Ba3Sr2Si2N6 [C2/c] | r²SCAN | effective mass of electrons 0.56 m_e
C15H8OCl4 [P1] | r2SCAN+rVV10 | effective mass of electrons 5.50 m_e
C10H11N3O2 [P-1] | r2SCAN+rVV10 | effective mass of electrons 9.40 m_e
SrMg2AsP [P-3m1], m/n superlattice, m = 2, n = 2 | GLLB-SC | effective mass of electrons 0.42 m_e
NbN [I41md] | r²SCAN | effective mass of electrons 0.53 m_e
RaLa2Fe2O7 [I4/mmm] | r2SCAN+U | effective mass of electrons 22.00 m_e
La2Te2S [Cmc21] | r2SCAN+rVV10 | effective mass of electrons 0.62 m_e
PbHg3Te4 [R3m] | GGA-PBEsol | effective mass of electrons 0.08 m_e